When BeSiN2 (Pmc21) is calculated with DFT (r2SCAN), the volume of the unit cell (8 atoms) is 66.40 Å³.